Calculated properties

Within r2SCAN meta-GGA, Ba2InGe (space group Amm2) is found to have a mean Bader charge (Ba) of 1.16 e, a mean Bader charge (In) of -0.87 e and a mean Bader charge (Ge) of -1.46 e.
Within r2SCAN+rVV10, Ni(BF4)F2 (space group C2/m) is found to have an energy of formation of -2.46 eV/atom.
Sc2H2IBr3 (space group P3m1) was studied in TASK, where its hole mass (harmonic mean over directions) equals 1.052 m_e.
LiBaAs (space group P-6m2) was studied in Meep, on r2SCAN with the gap of HSE06, where its efficiency of a flat lens's zone at 532 nm equals 10 %.
Within r2SCAN+rVV10, ZnPdF6 (space group R-3) is found to have a shear modulus of 32 GPa and a Young's modulus of 79 GPa.
Within r2SCAN meta-GGA, KUO3I (space group P2_1/m) is found to have a mean electron mass of 24.00 m_e.
The Y 3d5/2 core level of CrB-type YSi (space group Cmcm) was studied in HSE06 hybrid DFT, where its binding energy from the Fermi level equals 154.69 eV.
RbPbCuBr4 (space group P2_1/m) was studied in r2SCAN+rVV10, where its energy above hull equals 25 meV/atom, its cohesive energy equals 3.12 eV/atom, its density equals 5.30 g/cm³ and its formation energy with spin-orbit coupling equals -1.075 eV/atom.
Within r2SCAN+rVV10 with HSE06 band edges, interstitial Mo in zinc-blende InAs (space group F-43m) (remark: further charges may be stable) is found to have a unpaired electrons (charge +3) of 3, a unpaired electrons (charge +2) of 4 and a unpaired electrons (charge +1) of 5.
Within r2SCAN+U, Mn2CrTi3(PO4)6 (space group R3) is found to have a nearest neighbours (P–O) of 1.50 Å, a nearest neighbours (Ti–O) of 1.86 Å, a nearest neighbours (Cr–O) of 1.94 Å and a nearest neighbours (Mn–O) of 2.22 Å.
Within r2SCAN meta-GGA, Ni4Pb3Si (space group P2_1/m) is found to have a volume of 17.2 Å³/atom.
Within r2SCAN meta-GGA, SrInGa (space group C2/m) is found to have a plasma frequency of 2.80 eV, a rms Fermi velocity of 5.80 ×10⁵ m/s, a resistivity times mean free path of 39.2 ×10⁻¹⁶ Ω m², a lowest plasma frequency of 2.26 eV, a highest plasma frequency of 3.29 eV and a resistivity times mean free path along best axis of 29.9 ×10⁻¹⁶ Ω m².
CB electrons in CsTaB2O6 (space group Pmn2_1) was studied in r2SCAN + spin-orbit coupling, where its Seebeck coefficient at 300 K (doping 1e+18 per cm³) equals -476 μV/K, its Seebeck coefficient at 300 K (doping 1e+19 per cm³) equals -282 μV/K, its Seebeck coefficient at 300 K (doping 1e+20 per cm³) equals -124 μV/K and its Seebeck coefficient at 300 K (doping 1e+21 per cm³) equals -43 μV/K.
Within HSE06 hybrid DFT, CsCrTe2O8 (space group P-3) is found to have a calculated least direct gap of 3.63 eV and a calculated band gap with spin-orbit coupling of 3.46 eV.
Cr4AuGaC2 (space group P-6m2) was studied in r2SCAN meta-GGA, where its field gradient Vzz (Ga) equals -15.6 ×10²¹ V/m², its field gradient's asymmetry (Ga) equals 0.00, its quadrupole coupling size (Ga) equals 64.5 MHz and its highest NQR line (Ga) equals 32.3 MHz.
CeMn2I8 (space group C2/m) was studied in r2SCAN+U+rVV10, where its hole mass (at 14° from c) equals 2.3 m_e, its hole mass (at 14° from the normal to the bc plane) equals 3.4 m_e and its hole mass (along b) equals 4.5 m_e.
Within r2SCAN meta-GGA, Ni9Sn2Sb (space group P4/mmm) is found to have an electrons per atom (filled shells, Ni 3d) of 8.9, a band centre from the Fermi level (filled shells, Ni 3d) of -1.95 eV, an electrons per atom (filled shells, Sn 5s) of 1.5, a band centre from the Fermi level (filled shells, Sn 5s) of -8.72 eV, an electrons per atom (filled shells, Sn 5p) of 2.9 and a band centre from the Fermi level (filled shells, Sn 5p) of -4.70 eV.
Within r2SCAN+rVV10, CuSbSe3 (space group Cmc21) (remark: elastically unstable) is found to have an elastic constant (C11) of 56.5 GPa, an elastic constant (C12) of 30.6 GPa, an elastic constant (C13) of 46.5 GPa, an elastic constant (C22) of 49.7 GPa, an elastic constant (C23) of 14.9 GPa and an elastic constant (C33) of 87.5 GPa.
Within r2SCAN meta-GGA, Hf4PdCuP2 (space group Pm) is found to have an interband ε2 (3 eV) of 13 and an interband ε2 (5 eV) of 10.
Within r2SCAN+SOC, a neutral vacancy on the Rh sublattice in FeRh2S4 (space group I4_1/amd) (pure-element reservoirs, 28-atom supercell) (remark: doubtful: it includes the strain energy of another functional's geometry) is found to have a defect formation energy of 1.74 eV.
rhombohedral La4Ti3O12(0001)/tetragonal SnO2(101) was studied in r2SCAN+rVV10 with HSE06 band edges, where its valence offset (film less substrate) equals 0.90 eV and its conduction offset (film less substrate) equals 2.54 eV.
CoAl3O6 (space group R3) was studied in r2SCAN+U, where its volume equals 8.5 Å³/atom.
the orthorhombic YSi(001)/cubic NaCl(100) interface, fit 2 was studied in r2SCAN+rVV10, where its shortest distance across equals 2.82 Å and its interface dipole equals 1.03 eV.
Mg6SeS5 (space group C2/m) (at 600 kelvin) was studied in r2SCAN meta-GGA, where its cubic forces at classical thermal displacements percent of harmonic equals 27 and its four phonon percent of heat carrying phonons scattering equals 16.
Within r2SCAN meta-GGA, Cu3AgTiTe4 (space group I222) (biaxial ε_∥ = -0.8%, (001) plane) is found to have a mean electron mass of 0.82 m_e.
Within r2SCAN meta-GGA, Ba3RuN3 (space group P6_3/m) is found to have a volume of 23.3 Å³/atom.
Co2V2O5(SeO3)2 (space group P2_1/m) was studied in r2SCAN+U, where its hole mass (along b) equals 7.5 m_e.
Within r2SCAN with HSE06 band edges, a Mn-for-In substitution in RbIn5S8 (space group C2/m) (crystallographic site 4i, (x, y, z) = (0.15, 0, 0.42)) is found to have a zero phonon line (hole capture at charge -1) of 1.30 eV.
LaMnTiGe2 (space group I-4m2) was studied in MACE-MPA-0 (machine-learned potential), where its elastic constant C44 equals 57.73 GPa, its Poisson's ratio (Hill average) equals 0.260, its longitudinal speed of sound in a polycrystal equals 4.800 km/s, its transverse speed of sound in a polycrystal equals 2.732 km/s and its elastic Debye temperature equals 334.0 K.
Within HSE06+BSE, MgLa2ZrO6 (space group R-3) (in the unit cell of MgLa2TiO6) (remark: doubtful) is found to have a binding energy of the lowest direct exciton of 0.659 eV, an energy of the lowest bright exciton of 5.702 eV and a refractive index at 589 nm with excitons of 2.176.
Within r2SCAN meta-GGA, HoPd2Ge2 (space group I4/mmm) is found to have a colour CIELAB (L*) of 74, a colour CIELAB (a*) of 7, a colour CIELAB (b*) of 8 and a colour CIELAB (C*) of 11.
amorphous Ge13Sb9Te78 was studied in r2SCAN+rVV10 (remark: a learned potential made the glass; this method failed its lab check; its conductivities tend to be low), where its Allen-Feldman thermal conductivity (100 K) equals 0.129 W/(m K), its Allen-Feldman thermal conductivity (150 K) equals 0.134 W/(m K), its Allen-Feldman thermal conductivity (200 K) equals 0.135 W/(m K), its Allen-Feldman thermal conductivity (250 K) equals 0.136 W/(m K), its Allen-Feldman thermal conductivity (400 K) equals 0.137 W/(m K) and its Allen-Feldman thermal conductivity (500 K) equals 0.137 W/(m K).